Within DFT (r2SCAN), ZrAs2O7 (C2/c) (at 600 K) is found to have a κ_L along a in a single 100 nm grain of 2.4 W/(m K), a grain-interior phonon thermal conductivity parallel to b at 100 nm grain size of 1.7 W/(m K) and a lattice thermal conductivity κ_L of an individual 100 nm crystallite along the c axis of 2.4 W/(m K).

perovskite GaLuO3 (Pnma) (at 300 K) was studied in DFT (r2SCAN), where its κ_L along a in a single 100 nm grain equals 4.0 W/(m K), its grain-interior phonon thermal conductivity parallel to b at 100 nm grain size equals 4.2 W/(m K) and its lattice thermal conductivity κ_L of an individual 100 nm crystallite along the c axis equals 4.2 W/(m K).

Within r²SCAN+rVV10, SnY2Te4 (C2/m) (at 300 K) is found to have a κ_L along a in a single 100 nm grain of 0.74 W/(m K), a grain-interior phonon thermal conductivity parallel to b at 100 nm grain size of 1.1 W/(m K) and a lattice thermal conductivity κ_L of an individual 100 nm crystallite along the c axis of 0.71 W/(m K).

Within r²SCAN+rVV10, DySI (Pmmn) (at 300 K) is found to have a κ_L along a in a single 100 nm grain of 2.6 W/(m K), a grain-interior phonon thermal conductivity parallel to b at 100 nm grain size of 2.4 W/(m K) and a lattice thermal conductivity κ_L of an individual 100 nm crystallite along the c axis of 0.34 W/(m K).

PdCoCuO4 (Imma) (at 300 K) was studied in r²SCAN+U, where its κ_L along a in a single 100 nm grain equals 9.6 W/(m K), its grain-interior phonon thermal conductivity parallel to b at 100 nm grain size equals 10 W/(m K) and its lattice thermal conductivity κ_L of an individual 100 nm crystallite along the c axis equals 8.9 W/(m K).

ordered Zr0.75Ti0.25S2 (R-3m) (at 300 K) was studied in r²SCAN+rVV10, where its κ_L along a in a single 100 nm grain equals 4.3 W/(m K), its grain-interior phonon thermal conductivity parallel to b at 100 nm grain size equals 4.3 W/(m K) and its lattice thermal conductivity κ_L of an individual 100 nm crystallite along the c axis equals 0.94 W/(m K).

In2ZnSe3S (P1) (at 300 K) was studied in r²SCAN+rVV10, where its κ_L along a in a single 100 nm grain equals 2.8 W/(m K), its grain-interior phonon thermal conductivity parallel to b at 100 nm grain size equals 2.8 W/(m K) and its lattice thermal conductivity κ_L of an individual 100 nm crystallite along the c axis equals 3.0 W/(m K).

Within DFT (r2SCAN), La2O(CN2)2 (C2/c) (at 600 K) is found to have a κ_L along a in a single 100 nm grain of 1.6 W/(m K), a grain-interior phonon thermal conductivity parallel to b at 100 nm grain size of 1.6 W/(m K) and a lattice thermal conductivity κ_L of an individual 100 nm crystallite along the c axis of 1.6 W/(m K).

MgCa5Se6 (C2/m) (at 600 K) was studied in r²SCAN+rVV10, where its κ_L along a in a single 100 nm grain equals 2.5 W/(m K), its grain-interior phonon thermal conductivity parallel to b at 100 nm grain size equals 2.2 W/(m K) and its lattice thermal conductivity κ_L of an individual 100 nm crystallite along the c axis equals 2.4 W/(m K).

Within r²SCAN+rVV10, HgZn2Te3 (Cc) (at 300 K) is found to have a κ_L along a in a single 100 nm grain of 0.99 W/(m K), a grain-interior phonon thermal conductivity parallel to b at 100 nm grain size of 0.83 W/(m K) and a lattice thermal conductivity κ_L of an individual 100 nm crystallite along the c axis of 1.1 W/(m K).

Within DFT (r2SCAN), SnHgCu2Se2S2 (C2) (at 300 K) is found to have a κ_L along a in a single 100 nm grain of 0.85 W/(m K), a grain-interior phonon thermal conductivity parallel to b at 100 nm grain size of 1.0 W/(m K) and a lattice thermal conductivity κ_L of an individual 100 nm crystallite along the c axis of 1.1 W/(m K).

Within r²SCAN+rVV10, GaTe (R3m) (at 600 K) is found to have a κ_L along a in a single 100 nm grain of 4.7 W/(m K), a grain-interior phonon thermal conductivity parallel to b at 100 nm grain size of 4.7 W/(m K) and a lattice thermal conductivity κ_L of an individual 100 nm crystallite along the c axis of 0.44 W/(m K).

Within r²SCAN+rVV10, ordered In0.25Al0.75Te (P63mc) (at 300 K) is found to have a κ_L along a in a single 100 nm grain of 7.8 W/(m K), a grain-interior phonon thermal conductivity parallel to b at 100 nm grain size of 7.8 W/(m K) and a lattice thermal conductivity κ_L of an individual 100 nm crystallite along the c axis of 0.24 W/(m K).

AgZnInTe3 (Cm) (at 300 K) was studied in r²SCAN+rVV10, where its κ_L along a in a single 100 nm grain equals 1.2 W/(m K), its grain-interior phonon thermal conductivity parallel to b at 100 nm grain size equals 1.8 W/(m K) and its lattice thermal conductivity κ_L of an individual 100 nm crystallite along the c axis equals 1.1 W/(m K).

Within DFT (r2SCAN), ZnMg6CaO8 (P4/mmm) (at 300 K) is found to have a κ_L along a in a single 100 nm grain of 5.9 W/(m K), a grain-interior phonon thermal conductivity parallel to b at 100 nm grain size of 5.9 W/(m K) and a lattice thermal conductivity κ_L of an individual 100 nm crystallite along the c axis of 4.3 W/(m K).

Within r²SCAN+rVV10, Zr2HfS6 (C2/m) (at 300 K) is found to have a κ_L along a in a single 100 nm grain of 1.9 W/(m K), a grain-interior phonon thermal conductivity parallel to b at 100 nm grain size of 6.4 W/(m K) and a lattice thermal conductivity κ_L of an individual 100 nm crystallite along the c axis of 3.0 W/(m K).

Within DFT (r2SCAN), Nb2CuO6 (P-1) (at 600 K) is found to have a κ_L along a in a single 100 nm grain of 4.1 W/(m K), a grain-interior phonon thermal conductivity parallel to b at 100 nm grain size of 3.7 W/(m K) and a lattice thermal conductivity κ_L of an individual 100 nm crystallite along the c axis of 2.8 W/(m K).

Within DFT (r2SCAN), Cu3Ag3P2S8 (P1) (at 300 K) is found to have a κ_L along a in a single 100 nm grain of 0.49 W/(m K), a grain-interior phonon thermal conductivity parallel to b at 100 nm grain size of 0.44 W/(m K) and a lattice thermal conductivity κ_L of an individual 100 nm crystallite along the c axis of 0.51 W/(m K).

Within DFT (r2SCAN), TbPS (Pnma) (at 600 K) is found to have a κ_L along a in a single 100 nm grain of 2.7 W/(m K), a grain-interior phonon thermal conductivity parallel to b at 100 nm grain size of 3.5 W/(m K) and a lattice thermal conductivity κ_L of an individual 100 nm crystallite along the c axis of 1.3 W/(m K).

Within DFT (r2SCAN), Ba2MoO5 (Pna21) (at 300 K) is found to have a κ_L along a in a single 100 nm grain of 1.0 W/(m K), a grain-interior phonon thermal conductivity parallel to b at 100 nm grain size of 1.0 W/(m K) and a lattice thermal conductivity κ_L of an individual 100 nm crystallite along the c axis of 1.5 W/(m K).

V3SrO7 (Pnma) (at 300 K) was studied in r²SCAN+U, where its κ_L along a in a single 100 nm grain equals 1.4 W/(m K), its grain-interior phonon thermal conductivity parallel to b at 100 nm grain size equals 3.6 W/(m K) and its lattice thermal conductivity κ_L of an individual 100 nm crystallite along the c axis equals 2.9 W/(m K).

Within DFT (r2SCAN), ThOS (P4/nmm) (at 600 K) is found to have a κ_L along a in a single 100 nm grain of 4.2 W/(m K), a grain-interior phonon thermal conductivity parallel to b at 100 nm grain size of 4.2 W/(m K) and a lattice thermal conductivity κ_L of an individual 100 nm crystallite along the c axis of 2.1 W/(m K).

Within r²SCAN+rVV10, GdNaCl4 (P-1) (at 300 K) is found to have a κ_L along a in a single 100 nm grain of 0.68 W/(m K), a grain-interior phonon thermal conductivity parallel to b at 100 nm grain size of 0.81 W/(m K) and a lattice thermal conductivity κ_L of an individual 100 nm crystallite along the c axis of 0.64 W/(m K).

Within DFT (r2SCAN), ZrSrGe2O7 (C2) (at 600 K) is found to have a κ_L along a in a single 100 nm grain of 1.7 W/(m K), a grain-interior phonon thermal conductivity parallel to b at 100 nm grain size of 1.2 W/(m K) and a lattice thermal conductivity κ_L of an individual 100 nm crystallite along the c axis of 1.6 W/(m K).

Within r²SCAN+U, MoScO4 (Pbcn) (at 600 K) is found to have a κ_L along a in a single 100 nm grain of 2.8 W/(m K), a grain-interior phonon thermal conductivity parallel to b at 100 nm grain size of 3.3 W/(m K) and a lattice thermal conductivity κ_L of an individual 100 nm crystallite along the c axis of 3.1 W/(m K).

CaBaSi (Pnma) (at 600 K) was studied in DFT (r2SCAN), where its κ_L along a in a single 100 nm grain equals 0.70 W/(m K), its grain-interior phonon thermal conductivity parallel to b at 100 nm grain size equals 0.90 W/(m K) and its lattice thermal conductivity κ_L of an individual 100 nm crystallite along the c axis equals 0.81 W/(m K).

Within DFT (r2SCAN), SrMo2O12As2 (P21/c) (at 300 K) is found to have a κ_L along a in a single 100 nm grain of 2.0 W/(m K), a grain-interior phonon thermal conductivity parallel to b at 100 nm grain size of 0.97 W/(m K) and a lattice thermal conductivity κ_L of an individual 100 nm crystallite along the c axis of 1.3 W/(m K).

Within r²SCAN+rVV10, Sc2CaSe4 (P2/m) (at 300 K) is found to have a κ_L along a in a single 100 nm grain of 4.5 W/(m K), a grain-interior phonon thermal conductivity parallel to b at 100 nm grain size of 5.8 W/(m K) and a lattice thermal conductivity κ_L of an individual 100 nm crystallite along the c axis of 2.8 W/(m K).

Within r²SCAN+rVV10, CsTbZnSe3 (Cmcm) (at 300 K) is found to have a κ_L along a in a single 100 nm grain of 2.0 W/(m K), a grain-interior phonon thermal conductivity parallel to b at 100 nm grain size of 0.49 W/(m K) and a lattice thermal conductivity κ_L of an individual 100 nm crystallite along the c axis of 1.1 W/(m K).

Within DFT (r2SCAN), CsInP2O7 (P21/c) (at 300 K) is found to have a lattice thermal conductivity κ_L of an individual 100 nm crystallite along the c axis of 0.83 W/(m K).

Mo2WO6 (P42/mnm) (at 600 K) was studied in r²SCAN+U, where its κ_L along a in a single 100 nm grain equals 7.9 W/(m K), its grain-interior phonon thermal conductivity parallel to b at 100 nm grain size equals 7.9 W/(m K) and its lattice thermal conductivity κ_L of an individual 100 nm crystallite along the c axis equals 6.7 W/(m K).

Within r²SCAN+U, FeBiSr2O6 (P21/c) (at 300 K) is found to have a κ_L along a in a single 100 nm grain of 2.3 W/(m K), a grain-interior phonon thermal conductivity parallel to b at 100 nm grain size of 2.2 W/(m K) and a lattice thermal conductivity κ_L of an individual 100 nm crystallite along the c axis of 2.3 W/(m K).